First-principles data

When Ti6Cd2P (space group P-62m) is calculated with GGA-PBEsol, the unit cell volume (9 atoms) is 152.1 Å³ and the volume per atom is 16.90 Å³.

When CuCdSnGeSiAs$_{5}$ (space group P1) is calculated with r2SCAN+rVV10, the unit cell volume is 235.4 Å³ and the number of formula units Z is 1.

We ran r²SCAN on Co$_{2}$NiAl (space group R3m) (remark: doubtful) and found that its unit cell volume (hexagonal axes) is 274.9 Å³ and its number of atoms in the cell is 24.

When InAl$_{3}$As$_{3}$Sb (space group Cm) is calculated with r²SCAN (remark: doubtful: two programs disagree under PBEsol), the unit cell volume is 412.1 Å³ and the number of atoms in the cell is 16.

We ran r²SCAN on Li$_{6}$Hg$_{2}$O (space group Fm$\bar{3}$m) and found that its unit cell volume is 561.2 Å³ and its number of formula units Z is 4.

When Th3PuN6 (space group P-1) is calculated with r²SCAN, the unit cell volume (Z = 2) is 341.6 Å³ and the volume per atom is 17.08 Å³.

When La3OsI3 (space group P21/m) is calculated with GGA-PBE, the unit cell volume (Z = 2) is 536.9 Å³.

When Li$_{2}$RaGeTeSe$_{3}$ (space group Cm) is calculated with GGA-PBEsol, the unit cell volume is 438.8 Å³, the number of formula units Z is 2 and the volume per atom is 27.43 Å³.

We ran GFN1-xTB (tight binding) on Co$_{4}$NiSi$_{10}$ (space group Immm) and found that its unit cell volume (30 atoms) is 415.2 Å³ and its volume per atom is 13.84 Å³.

When BaCdF$_{4}$ (space group R$\bar{3}$m) is calculated with SevenNet-0 (machine-learned potential), the unit cell volume (hexagonal axes) is 309.4 Å³, the number of formula units Z is 3 and the volume per atom is 17.19 Å³.

When ordered Mg$_{0.5}$Zn$_{0.5}$Ga$_{3}$ (space group P4/mmm) is calculated with PET-OMat-S (machine-learned potential), the unit cell volume is 147.9 Å³, the number of atoms in the cell is 8 and the volume per atom is 18.49 Å³.

When Ta5Ru (space group Cmmm) is calculated with r2SCAN+SOC, the unit cell volume (12 atoms) is 205.4 Å³.

When La3Fe2O7 (space group I4/mmm) is calculated with r²SCAN, the unit cell volume is 312.7 Å³, the number of formula units Z is 2 and the volume per atom is 13.03 Å³.

We ran r2SCAN+U on K2MnNb6Cl18 (space group R-3) and found that its unit cell volume (hexagonal axes) is 1871 Å³ and its number of atoms in the cell is 81.

We ran GGA-PBEsol on LiZn$_{3}$ (space group P6$_{3}$/mmc) and found that its unit cell volume (8 atoms) is 108.9 Å³ and its volume per atom is 13.61 Å³.

When InGa2Al2N5 (space group R3m) is calculated with GGA-PBEsol, the unit cell volume (hexagonal axes) is 353.8 Å³, the number of formula units Z is 3 and the volume per atom is 11.79 Å³.

When GST-124 (space group I$\bar{4}$m2) is calculated with r²SCAN, the unit cell volume (14 atoms) is 445.2 Å³.

When NaCuS (space group Cmcm) is calculated with r²SCAN, the unit cell volume is 233.4 Å³ and the number of atoms in the cell is 12.

When In4AsP3 (space group Cm) is calculated with PET-OMat-S (machine-learned potential), the unit cell volume is 435.6 Å³ and the number of formula units Z is 2.

When BaBi$_{3}$ (space group C2/m) is calculated with GGA-PBEsol, the unit cell volume is 573.0 Å³, the number of atoms in the cell is 16 and the volume per atom is 35.81 Å³.

We ran GGA-PBEsol on Ni$_{4}$AgSe$_{8}$ (space group F$\bar{4}$3m) and found that its unit cell volume is 1021 Å³ and its number of formula units Z is 4.

We ran PW91 on Na$_{4}$AgCl$_{5}$ (space group Immm) and found that its unit cell volume (20 atoms) is 454.2 Å³ and its volume per atom is 22.71 Å³.

We ran HSE on Ta3MoAs4 (space group C2) and found that its unit cell volume (Z = 2) is 269.2 Å³.

We ran MACE-MPA-0 (machine-learned potential) on Ti$_{3}$Co$_{3}$PbSi$_{2}$ (space group P$\bar{6}$2m) and found that its unit cell volume (9 atoms) is 133.3 Å³.

We ran r²SCAN on Li$_{3}$Sc(BO$_{3}$)$_{2}$ (space group P2$_{1}$/c) and found that its unit cell volume is 232.1 Å³ and its number of formula units Z is 2.

We ran N12 on Ba2CrSbO6 (space group Fm-3m) and found that its unit cell volume is 510.9 Å³, its number of atoms in the cell is 40 and its volume per atom is 12.77 Å³.

We ran GGA-PBEsol on Re$_{3}$Ga (space group Pm$\bar{3}$n) and found that its unit cell volume is 115.7 Å³ and its number of atoms in the cell is 8.

We ran GGA-PBEsol on Cu$_{2}$HgGeS$_{4}$ (space group Fmm2) and found that its unit cell volume is 624.2 Å³, its number of formula units Z is 4 and its volume per atom is 19.51 Å³.

We ran GGA-PBEsol on HfV3Si4Ge4 (space group C222) and found that its unit cell volume is 340.1 Å³ and its number of formula units Z is 2.

When CaCdMn$_{11}$Al$_{7}$Si$_{11}$O$_{44}$(AsO$_{4}$) (space group P1) is calculated with r2SCAN+U, the unit cell volume is 808.8 Å³ and the number of atoms in the cell is 80.

When TlCa$_{2}$Mo$_{2}$ReO$_{12}$ (space group P2/c) is calculated with r²SCAN, the unit cell volume is 1042 Å³ and the number of atoms in the cell is 72.

We ran r2SCAN+rVV10 on Cd3PI2 (space group P-3m1) and found that its unit cell volume (Z = 2) is 400.9 Å³.